First-principles data

r2SCAN run on Y4IrGe8 (space group Pmm2), 193Ir Mössbauer spectrum finished: Ir isomer shift δ (vs. Ir metal) = 0.26 mm/s
r2SCAN run on La2IrSi3 (space group P6/mmm), 193Ir Mössbauer spectrum finished: Ir isomer shift δ (vs. Ir metal) = 0.78 mm/s
r2SCAN run on IrIn4S (space group Imma), 193Ir Mössbauer spectrum finished: Ir isomer shift δ (vs. Ir metal) = -0.29 mm/s
r2SCAN run on Y2IrPt3Al4 (space group P-4m2), 193Ir Mössbauer spectrum finished: Ir isomer shift δ (vs. Ir metal) = 0.19 mm/s
r2SCAN run on Mo2Ir2PtB5 (space group Imm2), 193Ir Mössbauer spectrum finished: Ir isomer shift δ (vs. Ir metal) = -0.05 mm/s
r2SCAN run on Sc3Ir2Ga4 (space group C2/m), 193Ir Mössbauer spectrum finished: Ir isomer shift δ (vs. Ir metal) = 0.57 mm/s
r2SCAN run on Sr3LuIrO6 (space group R-3c), 193Ir Mössbauer spectrum finished: Ir isomer shift δ (vs. Ir metal) = -1.69 mm/s
r2SCAN run on Ir2Cu2Zn3 (space group P-1), 193Ir Mössbauer spectrum finished: Ir isomer shift δ (vs. Ir metal) = -0.14 mm/s
r2SCAN run on La2IrZn7 (space group P-4m2), 193Ir Mössbauer spectrum finished: Ir isomer shift δ (vs. Ir metal) = 0.78 mm/s
r2SCAN run on NbIr (space group P21/m), 193Ir Mössbauer spectrum finished: Ir isomer shift δ (vs. Ir metal) = 1.28 mm/s
r2SCAN run on Ba2IrAl2 (space group R-3m), 193Ir Mössbauer spectrum finished: Ir isomer shift δ (vs. Ir metal) = 0.69 mm/s
r2SCAN run on Sc8IrZn2 (space group C2/m), 193Ir Mössbauer spectrum finished: Ir isomer shift δ (vs. Ir metal) = 2.45 mm/s